First-principles data

When the (001) facet of Ni8N [Pmma, No. 51] is calculated with r²SCAN, the Ead (intact H2O, r2SCAN) is -0.20 eV.